Computed values

With r2SCAN, we obtain for Cs1 Mn1 O2 (space group I-42d) a density of 4.87 g/cm³, a cohesive energy of 4.25 eV/atom and a states at Fermi level of 0.329 per eV per atom. Calculations on Al1 Co3 Fe1 Si1 (space group Immm) with PBE yield a density of 7.05 g/cm³, an energy above competing phases of 4 meV/atom, a cohesive energy of 5.10 eV/atom and a states at Fermi level of 0.24 per eV per atom. Calculations on cyclooctasulfur monoxide (S8O) (space group Pca2_1) with rev-vdW-DF2 yield a density of 2.16 g/cm³ and an energy above competing phases of 43 meV/atom. Experiment gives it a density of 2.13 g/cm³. Calculations on PtAlSi (space group Pnma) with r2SCAN yield a density of 8.88 g/cm³, a cohesive energy of 5.14 eV/atom and a states at Fermi level of 0.29 per eV per atom. With r2SCAN+rVV10, we obtain for Li1 Sb2 Te1 (space group P4/mmm) a density of 6.09 g/cm³, an energy above competing phases of 326 meV/atom, a cohesive energy of 2.57 eV/atom and a states at Fermi level of 0.41 per eV per atom. With PBE, we obtain for Ba1 Li2 S4 Sn1 (space group I-42m) a density of 3.40 g/cm³, an energy above competing phases of -35 meV/atom and a cohesive energy of 3.83 eV/atom. As measured, Ba1 Li2 S4 Sn1 (I-42m) has a density of 3.52 g/cm³ (tetragonal, calculated from X-ray cell). Calculations on glaserite K1.5Na0.5SO4 with r2SCAN+rVV10 yield a density of 2.80 g/cm³, an energy above competing phases of -5 meV/atom and a cohesive energy of 4.43 eV/atom. Experiment gives it a density of 2.662 g/cm³ (glaserite). Calculations on Cs2NiPdCl6 (space group Fm-3m) with r2SCAN+U+rVV10 yield a density of 4.37 g/cm³ and an energy above competing phases of 60 meV/atom. Calculations on F2 Na1 (space group C2/m) with r2SCAN+rVV10 yield a density of 2.61 g/cm³ and a cohesive energy of 2.97 eV/atom. Calculations on As1 Bi1 K2 Sn2 (space group Pca2_1) with r2SCAN yield a density of 4.73 g/cm³, an energy above competing phases of 7 meV/atom and a cohesive energy of 2.65 eV/atom. Calculations on Cl6 Mn2 Ni1 (space group Pnnm) with r2SCAN+U yield a density of 3.26 g/cm³. With r2SCAN+rVV10, we obtain for Au3 Te4 V1 (space group P-43m) a density of 8.12 g/cm³, an energy above competing phases of 101 meV/atom and a cohesive energy of 3.44 eV/atom.